DFT results

r2SCAN+rVV10 with dielectric-dependent hybrid r2SCAN band edges predicts that MgSiAs2 (101) [I-42d] on a ZnGeAs2 (101) [I-42d] substrate, fit 3 (remark: not checked against measurements) has a valence offset (film less substrate) of -0.70 eV and a conduction offset (film less substrate) of 0.30 eV. r2SCAN + SOC gives rhombohedral RhBO3 in R-3c, no. 167 (remark: The undoped crystal's own electrons and holes change the coefficient by 10 μV/K or more up to 10¹⁸ per cm³ at 900 K, and the second set's often at heavier doping and lower temperature too. Those values hang on the gap, and on giving electrons and holes the same relaxation time. r2SCAN usually makes a gap too narrow. HSE06 gives these bands a gap of 3.13 eV) a undoped Seebeck coefficient (a, 900 K) of -445 μV/K and a undoped Seebeck coefficient (c, 900 K) of -366 μV/K.